We ran r²SCAN+SOC on electrons in the conduction band of Ag2ZnSiS4 (Pc) and found that its 600 K Seebeck coefficient when doped to 1e+18 carriers per cubic centimeter is -396 μV/K, its 600 K Seebeck coefficient when doped to 1e+19 carriers per cubic centimeter is -206 μV/K and its 600 K Seebeck coefficient when doped to 1e+20 carriers per cubic centimeter is -68 μV/K. We ran r²SCAN+SOC on electrons in the conduction band of C12H6N4O2Zn (Pc) (remark: The electrons are so heavy that they may hop rather than move in bands, which the calculation assumes) and found that its 600 K Seebeck coefficient when doped to 1e+18 carriers per cubic centimeter is -740 μV/K, its 600 K Seebeck coefficient when doped to 1e+19 carriers per cubic centimeter is -541 μV/K, its 600 K Seebeck coefficient when doped to 1e+20 carriers per cubic centimeter is -342 μV/K and its 600 K Seebeck coefficient when doped to 1e+21 carriers per cubic centimeter is -135 μV/K. When p-type conduction in GaS (gallium monosulfide) (R-3m) is calculated with HSE06+SOC, the 600 K Seebeck coefficient when doped to 1e+18 carriers per cubic centimeter is 574 μV/K, the 600 K Seebeck coefficient when doped to 1e+19 carriers per cubic centimeter is 377 μV/K, the 600 K Seebeck coefficient when doped to 1e+20 carriers per cubic centimeter is 187 μV/K and the 600 K Seebeck coefficient when doped to 1e+21 carriers per cubic centimeter is 51 μV/K. We ran r²SCAN+SOC on p-type conduction in CsTeF5 (caesium pentafluorotellurate(IV)) (Pnma) (remark: The holes are so heavy that they may hop rather than move in bands, which the calculation assumes) and found that its 600 K Seebeck coefficient when doped to 1e+18 carriers per cubic centimeter is 825 μV/K, its 600 K Seebeck coefficient when doped to 1e+19 carriers per cubic centimeter is 626 μV/K, its 600 K Seebeck coefficient when doped to 1e+20 carriers per cubic centimeter is 428 μV/K and its 600 K Seebeck coefficient when doped to 1e+21 carriers per cubic centimeter is 229 μV/K. We ran r²SCAN+SOC on p-type conduction in K3NaW2O8 (C2/c) (remark: The holes are so heavy that they may hop rather than move in bands, which the calculation assumes) and found that its 600 K Seebeck coefficient when doped to 1e+18 carriers per cubic centimeter is 868 μV/K, its 600 K Seebeck coefficient when doped to 1e+19 carriers per cubic centimeter is 670 μV/K, its 600 K Seebeck coefficient when doped to 1e+20 carriers per cubic centimeter is 471 μV/K and its 600 K Seebeck coefficient when doped to 1e+21 carriers per cubic centimeter is 272 μV/K. We ran r²SCAN+SOC on electrons in the conduction band of Mg2AuAlSe4 (I-42m) and found that its 600 K Seebeck coefficient when doped to 1e+18 carriers per cubic centimeter is -365 μV/K, its 600 K Seebeck coefficient when doped to 1e+19 carriers per cubic centimeter is -180 μV/K and its 600 K Seebeck coefficient when doped to 1e+20 carriers per cubic centimeter is -57 μV/K. We ran r²SCAN+SOC on p-type conduction in ordered Hf0.75Zr0.25O2 (I-42m) and found that its 600 K Seebeck coefficient when doped to 1e+18 carriers per cubic centimeter is 868 μV/K, its 600 K Seebeck coefficient when doped to 1e+19 carriers per cubic centimeter is 669 μV/K, its 600 K Seebeck coefficient when doped to 1e+20 carriers per cubic centimeter is 471 μV/K and its 600 K Seebeck coefficient when doped to 1e+21 carriers per cubic centimeter is 275 μV/K. When electrons in the conduction band of Sr4Al6MoO16 (I-4m2) is calculated with r²SCAN+SOC (remark: The electrons are so heavy that they may hop rather than move in bands, which the calculation assumes), the 600 K Seebeck coefficient when doped to 1e+18 carriers per cubic centimeter is -728 μV/K, the 600 K Seebeck coefficient when doped to 1e+19 carriers per cubic centimeter is -529 μV/K, the 600 K Seebeck coefficient when doped to 1e+20 carriers per cubic centimeter is -330 μV/K and the 600 K Seebeck coefficient when doped to 1e+21 carriers per cubic centimeter is -121 μV/K. We ran HSE06+SOC on electrons in Ag2GeSiTe4 (Fmm2) and found that its 600 K Seebeck coefficient when doped to 1e+18 carriers per cubic centimeter is -352 μV/K, its 600 K Seebeck coefficient when doped to 1e+19 carriers per cubic centimeter is -224 μV/K and its 600 K Seebeck coefficient when doped to 1e+20 carriers per cubic centimeter is -97 μV/K. When electrons in the conduction band of Sr3Sc(BO3)3 (R-3) is calculated with r²SCAN+SOC (remark: The electrons are so heavy that they may hop rather than move in bands, which the calculation assumes), the 600 K Seebeck coefficient when doped to 1e+18 carriers per cubic centimeter is -890 μV/K, the 600 K Seebeck coefficient when doped to 1e+19 carriers per cubic centimeter is -691 μV/K, the 600 K Seebeck coefficient when doped to 1e+20 carriers per cubic centimeter is -493 μV/K and the 600 K Seebeck coefficient when doped to 1e+21 carriers per cubic centimeter is -294 μV/K. We ran HSE06+SOC on p-type conduction in Ba4In6O13 (Iba2) and found that its 600 K Seebeck coefficient when doped to 1e+18 carriers per cubic centimeter is 556 μV/K, its 600 K Seebeck coefficient when doped to 1e+19 carriers per cubic centimeter is 357 μV/K, its 600 K Seebeck coefficient when doped to 1e+20 carriers per cubic centimeter is 161 μV/K and its 600 K Seebeck coefficient when doped to 1e+21 carriers per cubic centimeter is 23 μV/K. When p-type conduction in columbite-type magnesium metavanadate is calculated with r²SCAN+SOC, the 600 K Seebeck coefficient when doped to 1e+18 carriers per cubic centimeter is 760 μV/K, the 600 K Seebeck coefficient when doped to 1e+19 carriers per cubic centimeter is 562 μV/K, the 600 K Seebeck coefficient when doped to 1e+20 carriers per cubic centimeter is 365 μV/K and the 600 K Seebeck coefficient when doped to 1e+21 carriers per cubic centimeter is 177 μV/K. We ran r²SCAN+SOC on p-type conduction in h-boron nitride (P63/mmc) and found that its 600 K Seebeck coefficient when doped to 1e+18 carriers per cubic centimeter is 798 μV/K, its 600 K Seebeck coefficient when doped to 1e+19 carriers per cubic centimeter is 600 μV/K, its 600 K Seebeck coefficient when doped to 1e+20 carriers per cubic centimeter is 401 μV/K and its 600 K Seebeck coefficient when doped to 1e+21 carriers per cubic centimeter is 202 μV/K. We ran HSE06+SOC on electrons in the conduction band of AsSeI (P21/c) and found that its 600 K Seebeck coefficient when doped to 1e+18 carriers per cubic centimeter is -608 μV/K, its 600 K Seebeck coefficient when doped to 1e+19 carriers per cubic centimeter is -411 μV/K, its 600 K Seebeck coefficient when doped to 1e+20 carriers per cubic centimeter is -224 μV/K and its 600 K Seebeck coefficient when doped to 1e+21 carriers per cubic centimeter is -80 μV/K. We ran r²SCAN+SOC on electrons in the conduction band of Tl2PtCl6 (thallium chloroplatinate) (Fm-3m) and found that its 600 K Seebeck coefficient when doped to 1e+18 carriers per cubic centimeter is -627 μV/K, its 600 K Seebeck coefficient when doped to 1e+19 carriers per cubic centimeter is -429 μV/K, its 600 K Seebeck coefficient when doped to 1e+20 carriers per cubic centimeter is -237 μV/K and its 600 K Seebeck coefficient when doped to 1e+21 carriers per cubic centimeter is -79 μV/K. We ran HSE06+SOC on electrons in the conduction band of α-strontium diphosphate and found that its 600 K Seebeck coefficient when doped to 1e+18 carriers per cubic centimeter is -496 μV/K, its 600 K Seebeck coefficient when doped to 1e+19 carriers per cubic centimeter is -301 μV/K and its 600 K Seebeck coefficient when doped to 1e+20 carriers per cubic centimeter is -127 μV/K. We ran HSE06+SOC on p-type conduction in Sc2GaF9 (P-3m1) and found that its 600 K Seebeck coefficient when doped to 1e+18 carriers per cubic centimeter is 863 μV/K, its 600 K Seebeck coefficient when doped to 1e+19 carriers per cubic centimeter is 665 μV/K, its 600 K Seebeck coefficient when doped to 1e+20 carriers per cubic centimeter is 467 μV/K and its 600 K Seebeck coefficient when doped to 1e+21 carriers per cubic centimeter is 268 μV/K. When p-type conduction in C16H11Cl4CsO6 (P-1) is calculated with HSE06+SOC (remark: The holes are so heavy that they may hop rather than move in bands, which the calculation assumes), the 600 K Seebeck coefficient when doped to 1e+18 carriers per cubic centimeter is 749 μV/K, the 600 K Seebeck coefficient when doped to 1e+19 carriers per cubic centimeter is 550 μV/K, the 600 K Seebeck coefficient when doped to 1e+20 carriers per cubic centimeter is 351 μV/K and the 600 K Seebeck coefficient when doped to 1e+21 carriers per cubic centimeter is 144 μV/K. When p-type conduction in Ca3V2O8 (tricalcium divanadate) (C2/m) is calculated with HSE06+SOC, the 600 K Seebeck coefficient when doped to 1e+18 carriers per cubic centimeter is 794 μV/K, the 600 K Seebeck coefficient when doped to 1e+19 carriers per cubic centimeter is 595 μV/K, the 600 K Seebeck coefficient when doped to 1e+20 carriers per cubic centimeter is 398 μV/K and the 600 K Seebeck coefficient when doped to 1e+21 carriers per cubic centimeter is 210 μV/K. We ran HSE06+SOC on electrons in the conduction band of Na2Al(OH)4Cl (P4/nmm) and found that its 600 K Seebeck coefficient when doped to 1e+18 carriers per cubic centimeter is -484 μV/K, its 600 K Seebeck coefficient when doped to 1e+19 carriers per cubic centimeter is -288 μV/K and its 600 K Seebeck coefficient when doped to 1e+20 carriers per cubic centimeter is -116 μV/K. We ran HSE06+SOC on electrons in Sn2P2Se6 (P21/c) and found that its 600 K Seebeck coefficient when doped to 1e+18 carriers per cubic centimeter is -585 μV/K, its 600 K Seebeck coefficient when doped to 1e+19 carriers per cubic centimeter is -387 μV/K, its 600 K Seebeck coefficient when doped to 1e+20 carriers per cubic centimeter is -190 μV/K and its 600 K Seebeck coefficient when doped to 1e+21 carriers per cubic centimeter is -44 μV/K. We ran HSE06+SOC on electrons in the conduction band of Sr6SeS5 (C2/m) and found that its 600 K Seebeck coefficient when doped to 1e+18 carriers per cubic centimeter is -583 μV/K, its 600 K Seebeck coefficient when doped to 1e+19 carriers per cubic centimeter is -385 μV/K, its 600 K Seebeck coefficient when doped to 1e+20 carriers per cubic centimeter is -196 μV/K and its 600 K Seebeck coefficient when doped to 1e+21 carriers per cubic centimeter is -56 μV/K. When p-type conduction in BiIn2S4 (Imma) is calculated with HSE06+SOC, the 600 K Seebeck coefficient when doped to 1e+18 carriers per cubic centimeter is -8 μV/K, the 600 K Seebeck coefficient when doped to 1e+19 carriers per cubic centimeter is -8 μV/K, the 600 K Seebeck coefficient when doped to 1e+20 carriers per cubic centimeter is -8 μV/K and the 600 K Seebeck coefficient when doped to 1e+21 carriers per cubic centimeter is -9 μV/K. When p-type conduction in Ni2W(CN)8 (I4/mcm) is calculated with r²SCAN+SOC (remark: The undoped crystal's own electrons and holes change the coefficient by 10 μV/K or more up to 10¹⁸ per cm³ at 900 K, and the second set's often at heavier doping and lower temperature too. Those values hang on the gap, and on giving electrons and holes the same relaxation time. r2SCAN usually makes a gap too narrow), the 600 K Seebeck coefficient when doped to 1e+18 carriers per cubic centimeter is 628 μV/K, the 600 K Seebeck coefficient when doped to 1e+19 carriers per cubic centimeter is 429 μV/K and the 600 K Seebeck coefficient when doped to 1e+20 carriers per cubic centimeter is 233 μV/K. We ran r²SCAN+SOC on electrons in the conduction band of 2H-tungsten disulphide (remark: The undoped crystal's own electrons and holes change the coefficient by 10 μV/K or more up to 10¹⁸ per cm³ at 900 K, and the second set's often at heavier doping and lower temperature too. Those values hang on the gap, and on giving electrons and holes the same relaxation time. r2SCAN usually makes a gap too narrow. HSE06 gives these bands a gap of 1.51 eV) and found that its 600 K Seebeck coefficient when doped to 1e+18 carriers per cubic centimeter is -684 μV/K, its 600 K Seebeck coefficient when doped to 1e+19 carriers per cubic centimeter is -486 μV/K, its 600 K Seebeck coefficient when doped to 1e+20 carriers per cubic centimeter is -293 μV/K and its 600 K Seebeck coefficient when doped to 1e+21 carriers per cubic centimeter is -129 μV/K. When electrons in the conduction band of SrInAlTe4 (P4/nbm) is calculated with HSE06+SOC, the 600 K Seebeck coefficient when doped to 1e+18 carriers per cubic centimeter is -420 μV/K, the 600 K Seebeck coefficient when doped to 1e+19 carriers per cubic centimeter is -232 μV/K and the 600 K Seebeck coefficient when doped to 1e+20 carriers per cubic centimeter is -100 μV/K. We ran r²SCAN+SOC on p-type conduction in Mg3Nb2O8 (C2/m) and found that its 600 K Seebeck coefficient when doped to 1e+18 carriers per cubic centimeter is 804 μV/K, its 600 K Seebeck coefficient when doped to 1e+19 carriers per cubic centimeter is 605 μV/K, its 600 K Seebeck coefficient when doped to 1e+20 carriers per cubic centimeter is 407 μV/K and its 600 K Seebeck coefficient when doped to 1e+21 carriers per cubic centimeter is 206 μV/K. When p-type conduction in schafarzikite-type zinc antimonite is calculated with r²SCAN+SOC, the 600 K Seebeck coefficient when doped to 1e+18 carriers per cubic centimeter is 788 μV/K, the 600 K Seebeck coefficient when doped to 1e+19 carriers per cubic centimeter is 590 μV/K, the 600 K Seebeck coefficient when doped to 1e+20 carriers per cubic centimeter is 392 μV/K and the 600 K Seebeck coefficient when doped to 1e+21 carriers per cubic centimeter is 201 μV/K. We ran HSE06+SOC on holes in CaTi2SnO6 (Amm2) and found that its 600 K Seebeck coefficient when doped to 1e+18 carriers per cubic centimeter is 651 μV/K, its 600 K Seebeck coefficient when doped to 1e+19 carriers per cubic centimeter is 453 μV/K, its 600 K Seebeck coefficient when doped to 1e+20 carriers per cubic centimeter is 258 μV/K and its 600 K Seebeck coefficient when doped to 1e+21 carriers per cubic centimeter is 92 μV/K. We ran r²SCAN+SOC on p-type conduction in reedmergnerite (NaSi3BO8) (remark: The holes are so heavy that they may hop rather than move in bands, which the calculation assumes) and found that its 600 K Seebeck coefficient when doped to 1e+18 carriers per cubic centimeter is 801 μV/K, its 600 K Seebeck coefficient when doped to 1e+19 carriers per cubic centimeter is 603 μV/K, its 600 K Seebeck coefficient when doped to 1e+20 carriers per cubic centimeter is 405 μV/K and its 600 K Seebeck coefficient when doped to 1e+21 carriers per cubic centimeter is 208 μV/K. When holes in LaMgGa (P-62m) is calculated with HSE06+SOC, the 600 K Seebeck coefficient when doped to 1e+18 carriers per cubic centimeter is -8 μV/K, the 600 K Seebeck coefficient when doped to 1e+19 carriers per cubic centimeter is -6 μV/K, the 600 K Seebeck coefficient when doped to 1e+20 carriers per cubic centimeter is 11 μV/K and the 600 K Seebeck coefficient when doped to 1e+21 carriers per cubic centimeter is 66 μV/K. When p-type conduction in KCl (muriate of potash) is calculated with HSE06+SOC, the 600 K Seebeck coefficient when doped to 1e+18 carriers per cubic centimeter is 808 μV/K, the 600 K Seebeck coefficient when doped to 1e+19 carriers per cubic centimeter is 610 μV/K, the 600 K Seebeck coefficient when doped to 1e+20 carriers per cubic centimeter is 413 μV/K and the 600 K Seebeck coefficient when doped to 1e+21 carriers per cubic centimeter is 229 μV/K.